DFT-r2SCAN run on Na2ReN3 (sodium rhenium nitride) in Cmc21, No. 36 finished: unit cell volume (24 atoms) = 382.6 Å³, volume per atom = 15.94 Å³
DFT-PBE run on KSbCl6 in R-3 finished: unit cell volume (hexagonal axes) = 794.4 Å³, number of atoms in the cell = 24